When HfAuZn4 in P6/mmm is calculated with OFR2, the unit cell volume (6 atoms) is 92.88 Å³.
When AuCrO2 in P63/mmc is calculated with hybrid DFT (HSE06) (remark: not the ground state), the cell volume V is 96.09 Å³ and the number of formula units Z is 2.